Computed values

We ran r2SCAN+rVV10 on Ni6AlTe2 (I4mm) (remark: the magnetic order is undecided) and found that its total spin moment per formula unit is 0.00 μB.